With TM, we obtain for WC-type ZrSe (P-6m2) a cell volume V of 39.44 Å³ and a number of formula units Z of 1. Calculations on Sr2CuGa3 (P-6m2) with DFT (LDA) (remark: doubtful: it relaxed to a cell whose proportions differ from the given one's by over 8%) yield a cell volume V (6 atoms) of 138.7 Å³.